We ran r2SCAN on Sc₂RhGa₈ [No. 123] and found that its spectral width of the hyperbolic regime is 0.00 eV and its average interband ε₂ between 800 and 2500 nm is 37.
When EuI3 [Cmcm] is calculated with r2SCAN+rVV10, the abs(m_spin) on Eu (SOC) is 6.54 μ_B, the abs(m_spin) on I (SOC) is 0.10 μ_B and the total spin mag. moment incl. SO coupling is 6.28 μB per formula unit.
We ran r2SCAN on ScCo₃C [No. 221] and found that its average phonon frequency of the Sc atoms is 218 cm⁻¹, its average phonon frequency of the Co atoms is 196 cm⁻¹ and its average phonon frequency of the C atoms is 595 cm⁻¹.
When Ba₈As₅Br [No. 82] is calculated with r2SCAN+rVV10, the electric field gradient Vzz at Br is 1.54 ×10²¹ V/m², the EFG asymmetry (Br) is 0.00, the size of the Br NMR quadrupolar coupling CQ is 11.5 MHz and the frequency of the uppermost Br NQR line is 5.74 MHz.
When Sc3AgO [I4/mcm] is calculated with r2SCAN, the N(EF) is 0.27 per eV per atom.
When tellurium pentoxide [No. 4] is calculated with r2SCAN, the C44 is 30.4 GPa, the C55 is 21.2 GPa, the C66 is 112 GPa, the C15 is -9.3 GPa, the C25 is -7.8 GPa and the C35 is -14.7 GPa.
When NaBa₃CaB₃N₆ [No. 166] is calculated with HSE06, the calculated band-gap energy is 3.42 eV.
When Y₅Tc₂O₁₂ [No. 12] is calculated with r2SCAN, the mean-field ordering temperature is 482 K.
When π-thulium orthoborate is calculated with r2SCAN shifted to the HSE06 gap, the long-wavelength refractive index is 1.78, the high-frequency relative permittivity is 3.15, the refractive index at a wavelength of 589 nm is 1.79, the static electronic birefringence is 0.010, the optical anisotropy Δn (589 nm) is 0.010 and the Abbe value is 73.
When the (11-20) surface of GdAl2Si2 [P-3m1] (8.3 Å film) is calculated with PBEsol, the E_surf is 1.24 J/m2.
We ran r2SCAN on cesium metaniobate [No. 14] and found that its high-frequency relative permittivity is 3.39, its ε_ion is 9.18, its refr. index is 1.84, its double refraction is 0.138, its reflectance R (hν < Eg) is 0.088 and its electronic polarisability is 10.1 Å³ per formula unit.
When Hf3V2O10 [R-3m] is calculated with PET-OMat-S (machine-learned potential), the modulus of rigidity (Hill average) is 113.3 GPa, the VRH Young's modulus is 294.9 GPa, the C11 is 396.7 GPa, the C12 is 152.7 GPa, the C13 is 199.7 GPa and the C33 is 328.0 GPa.